P63/mmc Ho(10-10) on P4/mmm TiAlN2(001) [rock salt (100)]; r2SCAN+rVV10; work of interfacial separation: 2.29 J/m^2; d_min (film–substrate): 2.49 Å; work function difference (Ho minus TiAlN2): 1.82 eV
trigonal Rb2CoAgH6 in P-3m1, no. 164; r2SCAN shifted to the HSE06 gap; direct optical absorption onset E_onset at 1 μm⁻¹: 3.64 eV; theoretical excess of the optical onset over the energy gap: 0.08 eV; direct optical absorption onset E_onset at 10 μm⁻¹: 4.09 eV; direct absorption coefficient at 589 nm: 0.00 per μm; limiting efficiency of a 0.5-micrometre-thick solar cell based on the direct absorption spectrum: 0.8 %